| compound | space group | functional | ruthenium electric field gradient (Vzz) [×10²¹ V/m²] | Ru-site field-gradient asymmetry parameter | Ru quadrupolar coupling magnitude [MHz] | highest pure quadrupole resonance frequency of ruthenium [MHz] | tantalum electric field gradient (Vzz) [×10²¹ V/m²] | Ta-site field-gradient asymmetry parameter |
|---|---|---|---|---|---|---|---|---|
| Ba3Ru2TaO9 | P63/mmc | r2SCAN | 14.9 | 0.00 | 166 | 49.9 | 3.78 | 0.00 |